{"compound": "Cu2AuSbS4", "space_group": "#121", "method": "r²SCAN+SOC", "remark": "The undoped crystal's own electrons and holes change the coefficient by 10 μV/K or more up to 10²⁰ per cm³ at 300 K, up to 10²⁰ at 600 K and up to 10²¹ at 900 K, and the second set's often at heavier doping and lower temperature too. Those values hang on the overlap, and on giving electrons and holes the same relaxation time. r2SCAN can close a real gap. HSE06 gives these bands a gap of 0.34 eV", "S_undoped(300 K) [μV/K]": 1, "S_undoped(600 K) [μV/K]": 7, "S_undoped(900 K) [μV/K]": 24}
{"compound": "molybdenum sulfide selenide", "space_group": "#164", "method": "HSE06+SOC", "S_undoped(600 K) [μV/K]": -232, "S_undoped(900 K) [μV/K]": -155}